Computed values

crystal  symmetry  system  method  result
BiEr2Te  R-3m  lattice fixed to that of Y2BiTe  WC  net magnetic moment 1.2 μB/atom
Sc3Cu4Ga2  C2/m  -  DFT (r2SCAN)  absorption of a small sphere in water (400 to 700 nm) 23 μm²/μm³; absorption of a small sphere in water (700 to 1350 nm) 5.4 μm²/μm³